r²SCAN+rVV10 run on IrSn3As3 (Cm) finished: formation energy = -0.22 eV atom⁻¹
DFT-r2SCAN run on KO5PTc (#43) finished: calculated minimum direct energy gap = 1.57 eV
PET-OMAD-S (machine-learned potential) run on O8TaW3 (#10) finished: G_VRH = 126.5 GPa, Hill-averaged Young's modulus = 330.0 GPa
PBEsol with the coupling to phonons run on Heusler AlRu2Ti (#225) finished: γ = 13.03 mJ/(mol K²)
HSE06@PBE run on OZn (#216), -1% biaxial strain in the (111) plane finished: calculated direct band gap = 2.470 eV; vs observed: unstrained OZn (zinc blende, F-43m): band gap = 3.27 eV
r²SCAN+rVV10 run on C4RhSc3 (#71) finished: density = 5.15 g/cm³, E_compound − E_competing phases = 5 meV/atom, cohesive energy Ec = 6.79 eV atom⁻¹, N(EF) = 0.30 per eV per atom
DFT-r2SCAN run on Cl6Hg3SZn (#146) finished: density = 4.73 g/cm³, E_compound − E_competing phases = 73 meV/atom, cohesive energy Ec = 2.04 eV atom⁻¹
r²SCAN+rVV10 run on AsMnO4 (#109) finished: density = 5.53 g/cm³, E_compound − E_competing phases = 65 meV/atom, cohesive energy Ec = 4.63 eV atom⁻¹, N(EF) = 0.15 per eV per atom
DFT-r2SCAN run on LaN3W (#161) finished: density = 9.34 g/cm³, E_compound − E_competing phases = -93 meV/atom, cohesive energy Ec = 6.47 eV atom⁻¹
Slack's formula on r²SCAN+rVV10's elastic constants run on Be2N2Zn (#139) finished: Slack-model lattice thermal conductivity κL at 300 K = 0.8 W m-1 K-1
DFT-r2SCAN run on ClCrCsO3 (#62) finished: cell volume per atom = 21.8 Å3/atom
DFT-r2SCAN run on Fe3SiZr2 (#194) finished: density = 7.15 g/cm³, E_compound − E_competing phases = -13 meV/atom, cohesive energy Ec = 5.46 eV atom⁻¹, N(EF) = 0.43 per eV per atom
r²SCAN+rVV10 run on Cu3K3P2 (#166), temperature: 300 finished: largest eigenvalue of κ_lat (r2SCAN, phonon BTE, T = 300 K) = 1.46 W m-1 K-1, worst-direction phonon thermal conductivity kph at 300 K (Boltzmann transport, r2SCAN) = 1.23 W m-1 K-1, κL anisotropy (max/min) at 300 K from the r²SCAN phonon BTE = 1.19, isotopically pure average lattice thermal conductivity at 300 K (r2SCAN, BTE) = 1.39 W m-1 K-1, mean fractional phonon linewidth ⟨Γ/ω⟩ at T = 300 K from vdW-corrected r²SCAN = 3.0 %, relative coherence contribution to the lattice thermal conductivity at 300 K (dispersion-corrected r2SCAN) = 12 %
rev-vdW-DF2 run on MoS4V (#187) finished: calculated E_gap = 0.00 eV
DFT-PBE run on BiSbSe3, neutral vacancy on the selenium sublattice (next to 2 Bi and 1 Sb) in a sheet, 20-atom cell finished: EA = 4.75 eV
PBEsol+DMFT at 600 K with a fixed double counting run on C14 HfFe2 (P63/mmc), double counting: fixed, kelvin: 600 finished: magnetic-ion contribution to the states at the poorer edge of the DMFT gap (0 if there is no gap or a wide band sets it) = 0.0 %
DFT-HSE06 run on Be2HgS3 (#36) finished: formation energy = -0.84 eV atom⁻¹
DFT-PBEsol run on C6NbSi5 (#156) finished: cell volume per atom = 11.0 Å3/atom
DFT-r2SCAN run on F6RbSb (#225) finished: density = 2.58 g/cm³, E_compound − E_competing phases = 32 meV/atom, cohesive energy Ec = 3.83 eV atom⁻¹
DFT-r2SCAN run on CMgN2Ti2 (#71) finished: density = 4.45 g/cm³, E_compound − E_competing phases = 123 meV/atom, cohesive energy Ec = 5.97 eV atom⁻¹, N(EF) = 0.07 per eV per atom
DFT-r2SCAN run on Al2O8Si2Sr (#15) finished: ion-clamped dielectric constant = 2.51
r²SCAN+rVV10 run on ordered Rb0.5Li0.5CuBr2 (#23) finished: magnetization M = 0.00 Bohr magnetons per atom
SCAN run on Ba2ClN (#166) (remark: doubtful: it includes the strain energy of another functional's geometry) finished: formation energy = -1.62 eV atom⁻¹
r²SCAN+rVV10 run on Sr2PbSe3 (P4/mmm) finished: highest hole effective mass in any crystal direction = 0.25 mₑ, separation ΔE between the top valence band and the next lower band at the hole band edge = 0.11 eV, minimum energy separation to the next conduction band for states near the CBM = 0.00 eV, minimum energy spacing between the highest and second-highest valence bands near the band edge = 0.01 eV, energy separation between the CBM and the opposite-spin conduction band edge = 0.00 eV, abs(Ev↑ − Ev↓) = 0.00 eV